Calculated properties

- L12 Ni3Si: r²SCAN Fermi-surface average of v_F 1.714 10⁵ m/s, orientationally averaged unscreened plasma frequency 1.972 eV, direction-averaged resistivity scaling figure of merit (ρ_0λ) 22.73 10⁻¹⁶ Ω m²
- hcp Mg, +0.5% equibiaxial strain in (0001): PBE (remark: doubtful) Fermi-surface average of v_F 9.481 10⁵ m/s
- beta-PdCu, external pressure of 5 GPa: r²SCAN Fermi-surface average of v_F 4.324 10⁵ m/s, orientationally averaged unscreened plasma frequency 6.127 eV, direction-averaged resistivity scaling figure of merit (ρ_0λ) 9.375 10⁻¹⁶ Ω m²